First-principles data

formula; space group; case; functional; remark; result
triclinic LiGeSe2; P-1; antimony on the selenium site (Sb_{Se}), site 2i at 0.29 0.78 0.4; r²SCAN with HSE06 band edges; further charges may be stable; "unpaired-electron count n_unp at a net charge of 0 1; unpaired-electron count n_unp at a net charge of -1 0.00"
monoclinic Sr3Al2P4; C2/c; interstitial phosphorus (P_{i}); r²SCAN with HSE06 band edges; -; "unpaired-electron count n_unp at a net charge of +1 0.00; unpaired-electron count n_unp at a net charge of 0 1; unpaired-electron count n_unp at a net charge of -1 0.00"